DFT results

DFT (r2SCAN) gives the palladium copper telluride Pd8Cu2Te (C2/m) an elastic constant (C44) of 56.8 GPa, an elastic constant (C55) of 25.0 GPa, an elastic constant (C66) of 52.8 GPa, an elastic constant (C15) of -24.8 GPa, an elastic constant (C25) of -4.1 GPa and an elastic constant (C35) of 18.5 GPa.